DFT results

DFT-r2SCAN predicts that Co5Ag3 intermetallic (Pmm2) has a unit cell volume (Z = 1) of 108.6 Å³ and a volume per atom of 13.57 Å³.
HSE06+D3 gives C10H2Br2O2S2 (C2/c) a unit cell volume (Z = 8) of 2241 Å³ and a volume per atom of 15.56 Å³.
DFT-r2SCAN predicts that the cesium rubidium lithium phosphide CsRbLi4P2 (Pmm2) has a unit cell volume of 194.8 Å³ and a number of formula units Z of 1.
DFT-r2SCAN predicts that the scandium carbide Sc2C3 (I-43d) has a unit cell volume of 453.6 Å³, a number of formula units Z of 8 and a volume per atom of 11.34 Å³.
revPBE+D3(BJ) predicts that SnGeS2Se2 (Cm) has a volume of the unit cell of 517.4 Å³ and a number of atoms in the cell of 24.
DFT-r2SCAN predicts that KBF4 (P3_121) has a volume of the conventional unit cell of 274.5 Å³, a number of atoms in the cell of 18 and a volume per atom of 15.25 Å³.
DFT-PBEsol gives Fe5GaSn2 intermetallic (Cmmm) a unit-cell volume (Z = 2) of 216.0 Å³.
DFT-r2SCAN gives Y3Ni2Cu (P4/mmm) a volume of the conventional unit cell of 118.0 Å³ and a number of formula units Z of 1.
DFT-r2SCAN predicts that BeGeP2 (Pmma) has a cell volume V of 140.0 Å³, a number of formula units Z of 2 and a volume per atom of 17.50 Å³.
DFT-PBEsol predicts that Sr3PbMg2Mo2O12 (P4_2/n) has a unit cell volume (40 atoms) of 490.0 Å³ and a volume per atom of 12.25 Å³.
PET-OMAD-S (machine-learned potential) gives the cesium sodium zinc fluoride Cs2NaZnF6 (Fm-3m) a volume of the conventional unit cell (40 atoms) of 646.5 Å³ and a volume per atom of 16.16 Å³.
DFT-HSE06 gives Bi2Hg3S2Cl8 (C2/m) a volume of the conventional unit cell of 839.7 Å³, a number of formula units Z of 2 and a volume per atom of 27.99 Å³.
PET-MAD-S 1.6 (machine-learned potential) gives LiAg2Cu2 intermetallic (Cmcm) a unit cell volume of 285.5 Å³ and a number of atoms in the cell of 20.
DFT-r2SCAN gives Nb2TaCN2 (I4mm) a cell volume V of 131.6 Å³, a number of formula units Z of 2 and a volume per atom of 10.97 Å³.
DFT-PBEsol predicts that HfZrSi (P4/nmm) has a unit cell volume of 111.9 Å³ and a number of formula units Z of 2.
r2SCAN+rVV10 gives Ge3Sb4 (P-43m) a volume of the conventional unit cell (7 atoms) of 203.2 Å³.
r2SCAN+rVV10 gives the iron vanadium oxide FeVO3 (R-3) a cell volume V (hexagonal axes, Z = 6) of 296.4 Å³.
DFT-HSE06 gives ZnCdSiF8 (Cm) a cell volume V of 256.3 Å³, a number of atoms in the cell of 22 and a volume per atom of 11.65 Å³.
DFT-r2SCAN gives the europium iridium arsenide EuIr2As2 (P4/nmm) a unit-cell volume (Z = 2) of 183.3 Å³.
DFT-PBEsol predicts that Cu2O (Pn-3m) has a volume of the conventional unit cell of 75.81 Å³, a number of atoms in the cell of 6 and a volume per atom of 12.63 Å³.
PET-OMat-S (machine-learned potential) gives the cesium scandium sulfide CsScS2 (R3m) a conventional cell volume (hexagonal axes) of 315.6 Å³ and a number of formula units Z of 3.
PET-MAD-S 1.6 (machine-learned potential) gives Sc5Se4S (I4/m) a unit-cell volume of 394.8 Å³ and a number of formula units Z of 2.
DFT-PBEsol predicts that the barium silver gold antimonide Ba4AgAu3Sb4 (C2) has a cell volume of 725.9 Å³ and a number of formula units Z of 2.
OFR2 gives the lanthanum iridium silicide LaIrSi3 (I4mm) a volume of the conventional unit cell (10 atoms) of 179.5 Å³.